Computed values

When BAl₂As₂Sb (Pm) is calculated with DFT-HSE06, the ⟨d⟩ from the B site to its 4 NNs is 2.243 angstrom.